Computed values

PBEsol run on NaSr2CsCl6 (R3, no. 146) finished: G_VRH = 7.18 GPa, VRH Young's modulus = 19.30 GPa, c11 = 29.98 GPa, c12 = 16.32 GPa, c13 = 16.68 GPa
r2SCAN+rVV10 with HSE06 band edges run on I4/mmm In(001) on Pnma YCuS2(100) (remark: this method failed a lab check: a barrier's change between two metals on one substrate) finished: electron Schottky barrier = 0.70 eV, hole Schottky barrier = 1.95 eV
r2SCAN+D3(BJ)-ATM run on Na3Ag2AuF6 (C2/m, no. 12), +1.6% (001) biaxial strain finished: computed bandgap energy = 2.43 eV
r2SCAN run on Yb4Mn2Sn5 (C2/m) finished: max. atomic-sphere spin moment m_s = 4.04 μB
SOGGA run on Hf4Zn5GaAl6 (Cm), close pair (remark: doubtful: it includes the strain energy of another functional's geometry) finished: pair binding energy (negative = bound) = 0.035 eV
r2SCAN run on CuAuSe3 (Pnma, no. 62) finished: number of electrons in occupied 3d states per Cu atom = 9.7, normalized first moment of the occupied Cu 3d projected density of states about E_F = -2.31 eV, number of electrons in occupied 5d states per Au atom = 9.3, normalized first moment of the occupied Au 5d projected density of states about E_F = -4.57 eV, number of electrons in occupied 4p states per Se atom = 4.4, normalized first moment of the occupied Se 4p projected density of states about E_F = -3.45 eV
r2SCAN+rVV10 with HSE06 band edges run on Fm-3m KI(100) on P42/mcm AgTaF6(001) finished: valence band offset (KI relative to AgTaF6) = 1.94 eV, conduction band offset (KI relative to AgTaF6) = 1.45 eV
r2SCAN+U+rVV10 run on TlBiVCl6 (P-31c) finished: abs(m_spin) on V (SOC) = 2.49 μB
PBEsol+SOC run on PdPtAuIn (Pmmm, no. 47) finished: electrical resistivity along the a axis at 300 K = 8.6 uOhm cm, ρ (I ∥ b) at 300 K = 12 uOhm cm, c-axis resistivity at 300 K = 16 uOhm cm
r2SCAN+U run on SrCo2O4 (P21/m) finished: phonon cut-off frequency ν_max = 689 1/cm, highest zone-center longitudinal optical phonon frequency = 689 1/cm, average phonon wavenumber = 403 1/cm, Debye characteristic temperature from the first moment of the phonon spectrum = 774 K, width of the largest phonon bandgap = 30 1/cm, ZPE = 75.0 meV per atom
HSE06 run on CuGaBr4 (I-4, no. 82), Sn-on-Ga substitution (Sn_{Ga}), Sn doping level: 12.5% finished: cell parameter a = 6.121 Å, unit cell dimension c = 10.64 Å, average bond length at the dopant site (4 nearest neighbors) = 2.650 Å, change in average atomic volume = 2.001 %
HSEsol run on WMoIrAg (Pmma, no. 51) finished: computed bandgap energy = 0.00 eV
r2SCAN run on LaY3Co2 (C2/m, no. 12) finished: intraband plasma frequency = 1.49 eV, root-mean-square Fermi velocity = 1.77 ×10⁵ m/s, ρ_0 × λ = 41.9 ×10⁻¹⁶ Ω m², ω_p,min = 1.32 eV, largest intraband plasma frequency = 1.67 eV, resistivity scaling figure of merit ρλ for the best axis = 35.6 ×10⁻¹⁶ Ω m²
r2SCAN+rVV10 run on amorphous Ta2O5-TiO2-SiO2-Nb2O5 (molar ratio 23.8:37.1:30.5:8.6) (remark: a learned potential made the glass) finished: material density = 4.864 g/cc, Young's modulus (Y) = 85.604 GPa, average cation coordination number = 5.071, average distance between bonded atoms = 1.869 Å, formation energy = -3.039 eV atom⁻¹
r2SCAN+rVV10 run on beta-PtI2(100) slab, top layer I, then Pt, I and I, from the bulk band edges finished: surface ionization energy = 5.63 eV
r2SCAN run on Ca8Zn2P (C2/m, no. 12) finished: resistivity × MFP, worst axis = 57.4 ×10⁻¹⁶ Ω m², spin polarization P of the electric current = 7 %